Computed values

Y<sub>4</sub>Fe<sub>4</sub>B<sub>3</sub>C [I4mm] was studied in DFT (PBEsol) (remark: doubtful: it relaxed to a cell whose proportions differ from the given one's by over 8%; another spin order may be lower), where its M<sub>tot</sub> per f.u. equals 2.12 μB.
Within r2SCAN meta-GGA, Cs<sub>8</sub>Mg<sub>4</sub>CrO<sub>4</sub>(SeO<sub>4</sub>)<sub>7</sub>·24H<sub>2</sub>O [P1] is found to have a total magnetic moment per formula unit of 0.00 μB.
Hf3BN2 [Immm] was studied in r2SCAN meta-GGA, where its net magnetic moment equals 0.00 μB per formula unit.
TiMn<sub>2</sub>Ga [Fm-3m] was studied in r2SCAN meta-GGA (remark: doubtful), where its magnetic moment equals 4.84 μB per formula unit.
Pt<sub>5</sub>SiSb [P4/mmm] was studied in r2SCAN meta-GGA, where its magnetic moment per formula unit equals 0.00 μB.
Nb2CoCu [P4/mmm] was studied in AM05 (remark: another spin order may be lower), where its total magnetic moment equals 1.56 μB per formula unit.
Hg<sub>2</sub>PI [I-42d] was studied in DFT (PBEsol), where its total spin moment equals 0.00 μB per formula unit.
Within r²SCAN+rVV10, Ac<sub>5</sub>Sc<sub>2</sub>Nb<sub>3</sub>Te<sub>5</sub> [I4/mmm] is found to have a magnetic moment per formula unit of 0.00 μB.
GaAsSe [Pnma] was studied in vdW-DF3-opt2, where its total spin moment per formula unit equals 0.00 μB.
zinc-blende HgSe was studied in r²SCAN+rVV10, where its net magnetic moment equals 0.00 μB per formula unit.
MnTiV<sub>4</sub>O<sub>12</sub> [C2] was studied in r²SCAN+U, where its total spin moment equals 0.00 μB per formula unit.
BaMoO<sub>4</sub> [I4<sub>1</sub>/amd] was studied in r2SCAN meta-GGA, where its total magnetic moment per formula unit equals 0.00 μB.
Within r²SCAN+rVV10, CaIn2S4 [Pnma] is found to have a total magnetic moment of 0.00 μB per formula unit.
Within WC, Mn<sub>3</sub>Sn<sub>2</sub>Se<sub>2</sub> [R-3m] is found to have a magnetic moment per formula unit of 5.12 μB.
Mn3Fe3As2S [P-62m] was studied in r2SCAN meta-GGA, where its total spin moment equals 0.00 μB per formula unit.
Within r²SCAN+U, CuIn<sub>3</sub>V<sub>4</sub>O<sub>16</sub> [P2/m] is found to have a total spin moment of 0.00 μB per formula unit.